Compound	Space group	System	Method	Remark	Result
CuAu-ordered InGaP2	P-4m2	-	DFT (r2SCAN)	-	thermal pressure coefficient along the a axis at 300 K 1.2 MPa/K; thermal pressure coefficient along the b axis at 300 K 1.2 MPa/K; c-axis thermal pressure coefficient at 300 K 1.2 MPa/K
amorphous Ga0.7Al0.3O0.91N0.39/GaN insulator-semiconductor interface	-	-	r2SCAN with hybrid band edges	a learned potential made the glass	hole tunneling barrier 0.158 eV
GeSb2Se4	-	two-dimensional (2D) nanosheet, bilayer, parallel stacking, Se above subsurface Se	r2SCAN+rVV10	-	binding energy per unit area between the two layers 0.312 J/m2
In2AsP	I-42d	(110) surface, ending in In2AsP over In2AsP, from the bulk band edges	r2SCAN+rVV10	-	surface electron affinity χ 4.65 eV